Computed values

crystal	symmetry	functional	result
CsAuHfSe<sub>2</sub>S	#63	r²SCAN+rVV10	cell volume 626.9 Å³; number of atoms in the cell 24; volume per atom 26.12 Å³
Ga3AlP3Sb	Cm	GFN1-xTB (tight binding)	cell volume 374.0 Å³; number of formula units Z 2
KBiHf<sub>2</sub>O<sub>6</sub>	#38	PET-OMAD-S (machine-learned potential)	cell volume 279.0 Å³; number of atoms in the cell 20
BaSr<sub>5</sub>Sn<sub>2</sub>Te<sub>8</sub>	#38	PET-OMAD-S (machine-learned potential)	cell volume 1149 Å³; number of formula units Z 2